First-principles data

compound & space group & theory & remark & dissociative chemisorption energy of H2 with fragments on neighbouring sites at the r²SCAN level [eV] \\
\hline
HoTiGe(001) & P4/nmm, tetragonal & DFT-r2SCAN & on (001), next to Ho & -0.43 \\
Os3Ge4As3(211) & Im-3m, cubic & DFT-r2SCAN & on (211), next to Os & -1.02 \\